{"compound": "Na3Cr3TiO8", "space_group": "R-3m", "method": "r2SCAN+U", "volume [Å³/atom]": 11}
{"compound": "KNaB2O4", "space_group": "R-3", "method": "r2SCAN", "calculated band-gap energy [eV]": 4.8}